{"formula": "hexagonal CaNiCu4", "sg": "P-6m2", "xc": "BLYP", "enthalpy of formation [eV/atom]": -0.24}
{"formula": "Ti2AlB2", "sg": "P4/mbm", "xc": "r2SCAN", "enthalpy of formation [eV/atom]": -0.76}
{"formula": "tetragonal Be6P3N", "sg": "I-4m2", "xc": "r2SCAN", "enthalpy of formation [eV/atom]": -0.42}
{"formula": "orthorhombic TaRuRhNi", "sg": "Pmmm", "xc": "HSE06", "remark": "doubtful: it includes the strain energy of another functional's geometry", "enthalpy of formation [eV/atom]": -0.47}
{"formula": "tetragonal ordered CoNiGe0.5Si0.5", "sg": "P4mm", "xc": "RPA@PBEsol", "remark": "doubtful: it includes the strain energy of another functional's geometry", "enthalpy of formation [eV/atom]": -0.17}
{"formula": "tetragonal CaGaN", "sg": "P4/nmm", "xc": "r2SCAN", "enthalpy of formation [eV/atom]": -0.86}
{"formula": "Sr3Co2O6", "sg": "C2/m", "xc": "r2SCAN+U", "enthalpy of formation [eV/atom]": -2.26}
{"formula": "monoclinic Ag2PtCl2F4", "sg": "C2/m", "xc": "r2SCAN", "enthalpy of formation [eV/atom]": -1.17}
{"formula": "tetragonal C20H8O6", "sg": "I41md", "xc": "r2SCAN+rVV10", "enthalpy of formation [eV/atom]": -0.12}
{"formula": "TlPbGaF6", "sg": "P3", "xc": "LDA", "remark": "doubtful: it includes the strain energy of another functional's geometry", "enthalpy of formation [eV/atom]": -2.49}
{"formula": "rutile HfO2", "sg": "P42/mnm", "xc": "r2SCAN+U", "enthalpy of formation [eV/atom]": -3.86, "measured": "HfO2 (monoclinic, P21/c): formation enthalpy = -1144.7 kJ/mol, or -3.9547 eV/atom (298 K)"}
{"formula": "monoclinic Sn2SiF8", "sg": "C2/m", "xc": "r2SCAN+rVV10", "enthalpy of formation [eV/atom]": -2.89}
{"formula": "triclinic CuC5N2H5I", "sg": "P-1", "xc": "r2SCAN+rVV10", "enthalpy of formation [eV/atom]": -0.06}
{"formula": "tetragonal HfCuSiP", "sg": "P4/nmm", "xc": "PET-OMAD-S (machine-learned potential)", "enthalpy of formation [eV/atom]": -0.75}
{"formula": "AgCd3", "sg": "P-6m2", "xc": "r2SCAN+rVV10", "enthalpy of formation [eV/atom]": -0.03, "measured": "AgCd3 (P63/mmc): formation enthalpy = -20.6 kJ/mol (298 K)"}
{"formula": "cubic cadmium fluoride", "xc": "MS2", "enthalpy of formation [eV/atom]": -2.14, "measured": "formation enthalpy = -700.4 kJ/mol, or -2.42 eV/atom (C1 (fluorite), 298.15 K)"}
{"formula": "orthorhombic TiBiSb", "sg": "Ima2", "xc": "r2SCAN", "enthalpy of formation [eV/atom]": -0.28}
{"formula": "GaAlB2N4", "sg": "Cm", "xc": "TM", "enthalpy of formation [eV/atom]": -0.78}
{"formula": "tetragonal CaMnSb2", "sg": "P4/nmm", "xc": "r2SCAN+rVV10", "enthalpy of formation [eV/atom]": -0.69}
{"formula": "trigonal LaScNi2Sn2", "sg": "P-3m1", "xc": "PBEsol", "enthalpy of formation [eV/atom]": -0.70}
{"formula": "orthorhombic MnCoAl5", "sg": "Cmcm", "xc": "r2SCAN", "enthalpy of formation [eV/atom]": -0.31}
{"formula": "tetragonal strontium stannate", "sg": "I4/mcm", "xc": "r2SCAN", "enthalpy of formation [eV/atom]": -2.48}
{"formula": "monoclinic Y4Ga2O", "sg": "P21/m", "xc": "r2SCAN", "enthalpy of formation [eV/atom]": -1.33}
{"formula": "cubic PtAg3", "sg": "Pm-3m", "xc": "PBEsol+SOC", "enthalpy of formation [eV/atom]": 0.03}
{"formula": "trigonal Zn2SnS2Se", "sg": "P3m1", "xc": "LDA", "enthalpy of formation [eV/atom]": -0.53}
{"formula": "monoclinic C14H20Cl2N2Na2O7S2", "sg": "C2", "xc": "r2SCAN+rVV10", "enthalpy of formation [eV/atom]": -0.44}
{"formula": "tetragonal La2RhPt4Sn3", "sg": "P-4m2", "xc": "r2SCAN", "enthalpy of formation [eV/atom]": -0.84}
{"formula": "tetragonal TiRu3Al2", "sg": "P4/mmm", "xc": "GAM", "remark": "doubtful: it includes the strain energy of another functional's geometry", "enthalpy of formation [eV/atom]": -0.70}
{"formula": "orthorhombic Cd2ZnS2Se", "sg": "Imm2", "xc": "LDA", "remark": "doubtful: it includes the strain energy of another functional's geometry", "enthalpy of formation [eV/atom]": -0.68}
{"formula": "trigonal Hg2BeTe3", "sg": "P-3m1", "xc": "HSE06", "enthalpy of formation [eV/atom]": 0.02}
{"formula": "rhombohedral Ag3VSeS3", "sg": "R3m", "xc": "r2SCAN+rVV10", "enthalpy of formation [eV/atom]": -0.40}
{"formula": "tetragonal TaRu2Au", "sg": "P4/mmm", "xc": "r2SCAN", "enthalpy of formation [eV/atom]": -0.19}